DFT results

Task: estimate the HISS result for ordered Zn0.5Cd0.5Al2O4 (No. 12).
Answer: electron effective mass 0.36 m_e